PET-OMAD-S (machine-learned potential) gives AlB₂AsPSb [Cm, No. 8] a volume of the unit cell (24 atoms) of 414.4 Å³.

PET-MAD-S 1.6 (machine-learned potential) gives NaBiS₂ (sodium bismuth sulfide) [R-3m, No. 166] a volume of the conventional unit cell (hexagonal axes, Z = 3) of 287.8 Å³ and a volume per atom of 23.98 Å³.

r²SCAN+rVV10 predicts that Ge₂SeS [Pmc2₁, No. 26] has a volume of the conventional unit cell (8 atoms) of 179.0 Å³.

DFT-LDA gives NaV₂O₄ [C2/c, No. 15] a unit cell volume of 297.1 Å³, a number of atoms in the cell of 28 and a volume per atom of 10.61 Å³.

DFT (PBEsol) gives La₆As₃P [Cm, No. 8] a cell volume V of 640.2 Å³, a number of formula units Z of 2 and a volume per atom of 32.01 Å³.

HISS gives TaPd [R-3m, No. 166] a conventional cell volume (hexagonal axes) of 97.73 Å³ and a number of atoms in the cell of 6.

DFT-LDA predicts that Hg₃MgTe₄ [R3m, No. 160] has a unit-cell volume (hexagonal axes, 24 atoms) of 801.2 Å³.

r²SCAN+rVV10 predicts that La₃MgAlS₇ [P6₃, No. 173] has a unit cell volume of 547.9 Å³ and a number of atoms in the cell of 24.

r2SCAN meta-GGA gives FeCo₄Pt [P6/mmm, No. 191] a volume of the unit cell of 71.64 Å³ and a number of formula units Z of 1.

r2SCAN meta-GGA gives ZrMnZn₁₇ [R3m, No. 160] a cell volume (hexagonal axes, 57 atoms) of 844.2 Å³.

r²SCAN+U+rVV10 predicts that Cr3Ge2O7Cl3 [R3m] has a unit-cell volume (hexagonal axes) of 676.4 Å³, a number of atoms in the cell of 45 and a volume per atom of 15.03 Å³.

r²SCAN+U gives Na2UNbO6 [P4mm] a cell volume V of 141.8 Å³ and a number of formula units Z of 1.

r2SCAN meta-GGA gives BaCoSn3 [I4mm] a unit-cell volume (Z = 2) of 253.3 Å³.

r2SCAN meta-GGA predicts that Ta₄ON₄ [I4/m, No. 87] has a unit cell volume of 199.8 Å³ and a number of formula units Z of 2.

SevenNet-l3i5 (machine-learned potential) predicts that KScTi₂O₆ [Amm2, No. 38] has a volume of the unit cell of 247.1 Å³ and a number of atoms in the cell of 20.

MACE-MPA-0 (machine-learned potential) predicts that Mg₃F₂Br₄ [I4/mmm, No. 139] has a unit cell volume of 468.2 Å³, a number of formula units Z of 2 and a volume per atom of 26.01 Å³.

DFT (PBEsol) gives Sc₂InGaN₄ [P2/m, No. 10] a unit cell volume of 89.07 Å³ and a number of formula units Z of 1.

rev-vdW-DF2 gives Pb2SnS3 [Pmmn] a unit cell volume of 321.0 Å³ and a number of formula units Z of 2.

HSE06 hybrid DFT gives CsHP2MoO9 [P21/c] a unit-cell volume (Z = 4) of 911.6 Å³ and a volume per atom of 16.28 Å³.

r²SCAN+rVV10 gives Ga₄SnSb₂Se [I-4, No. 82] a unit cell volume of 440.5 Å³ and a number of formula units Z of 2.

r²SCAN+U gives LiNi₂MnO₄ [I4/mmm, No. 139] a unit-cell volume of 144.8 Å³ and a number of formula units Z of 2.

r²SCAN+rVV10 predicts that Sr3BiN [P63/mmc] has a unit cell volume of 290.8 Å³ and a number of atoms in the cell of 10.

r2SCAN meta-GGA gives KLi₃PbO₄ [P-1, No. 2] a conventional cell volume (Z = 2) of 221.2 Å³.

r²SCAN-L predicts that cryolite (sodium aluminum fluoride) has a unit cell volume of 230.4 Å³ and a number of formula units Z of 2.